Calculated properties

Cu₂AuGa (#59), (010)-oriented surface, top layer half a plane of Cu, then AuGa / r²SCAN / tensile surface stress averaged over directions: 0.7 N/m
6H-Ba₃CaIr₂O₉ (#15), (130)-oriented surface, top layer 3 O, then Ba₃CaIr₂O₃ / r²SCAN / tensile surface stress averaged over directions: 0.1 N/m
LaAu₂In₂ (#139), (112)-oriented surface, top layer Au, then LaIn₂ / r²SCAN / tensile surface stress averaged over directions: 1.0 N/m
MgZr₃C₂ (#194), (101̄0)-oriented surface, top layer 0.5 Mg (out of MgZr), then Zr (out of ZrC), C (out of ZrC), Mg₀.₅Zr (out of MgZr) and ZrC / r²SCAN / tensile surface stress averaged over directions: 0.9 N/m
D022 niobium trialuminide, (112)-oriented surface, top layer NbAl₃, then NbAl₃ / r²SCAN / tensile surface stress averaged over directions: 2.2 N/m
arsenic pentasulfide (#43), (100)-oriented surface, top layer AsS, then S / r2SCAN+rVV10 / tensile surface stress averaged over directions: -0.3 N/m
NbCoRuPt (#47), (111)-oriented surface, top layer NbCoRuPt, then NbCoRuPt / r²SCAN / tensile surface stress averaged over directions: 2.3 N/m
HoIr₂Si₂ (#129), (100)-oriented surface, top layer HoIr₂Si₂, then HoIr₂Si₂ / r²SCAN / tensile surface stress averaged over directions: 2.4 N/m
Sc₄SiTe₃ (#13), (100)-oriented surface, top layer half a plane of Te, then 2 Sc / r²SCAN / tensile surface stress averaged over directions: 0.4 N/m
Ba₄GaO (#11), (010)-oriented surface, top layer Ba, then Ba₂GaO / r²SCAN / tensile surface stress averaged over directions: 0.5 N/m
D019 Fe₃Ge (#194), (101̄0)-oriented surface, top layer FeGe, then 2 Fe / r²SCAN / tensile surface stress averaged over directions: 2.1 N/m
ZrSi2-type hafnium disilicide, (001)-oriented surface, top layer HfSi₂, then HfSi₂ / r²SCAN / tensile surface stress averaged over directions: 2.0 N/m
BaMg₂Ag₄ (#139), (100)-oriented surface, top layer 2 Ag, then BaMg₂ / r²SCAN / tensile surface stress averaged over directions: 0.2 N/m
CaAuGa₆ (#123), (001)-oriented surface, top layer half a plane of Au, then 2 Ga / r²SCAN / tensile surface stress averaged over directions: 2.9 N/m
Mn₃Fe₂Si₃ (#193), (0001)-oriented surface, top layer half a plane of Fe, then Mn₃Si₃ / r²SCAN / tensile surface stress averaged over directions: 1.5 N/m
TlLuSe₂ (#166), (101̄4)-oriented surface, top layer Se, then TlLu / r2SCAN+rVV10 / tensile surface stress averaged over directions: 0.5 N/m
rock-salt EuS (Fm-3m), (110) surface, ending in half a plane of EuS over EuS / r2SCAN+rVV10 / tensile surface stress averaged over directions: 0.3 N/m
MnP-type PtGe (Pnma), (101) surface, ending in Ge over Ge and 2 Pt / r²SCAN / tensile surface stress averaged over directions: 3.3 N/m
kiddcreekite Cu₆SnWS₈, (110)-oriented surface, top layer half a plane of Cu₄S₄, then Cu₂SnWS₄ / r²SCAN / tensile surface stress averaged over directions: -0.1 N/m
Ti₃AlC (#63), (010)-oriented surface, top layer half a plane of Al, then 2 Ti / r²SCAN / tensile surface stress averaged over directions: 2.7 N/m
PtSbS (#198), (210)-oriented surface, top layer S, then S and 2 Pt / r²SCAN / tensile surface stress averaged over directions: 1.2 N/m
Sc₅Ag₄Si₆ (#71), (001)-oriented surface, top layer Sc, then 2 Ag / r²SCAN / tensile surface stress averaged over directions: -1.2 N/m
Co₂(TeO₃)F₂ (#62), (011)-oriented surface, top layer O, then Te / r2SCAN+U / tensile surface stress averaged over directions: 1.0 N/m
CaCuBi (P63/mmc), (0001) surface, ending in half a plane of Ca over CuBi / r2SCAN+rVV10 / tensile surface stress averaged over directions: -0.4 N/m